Q: What does optB88-vdW give for LaSe2 (space group Immm)?
A: The mean atomic volume is 29.7 Å³ per atom.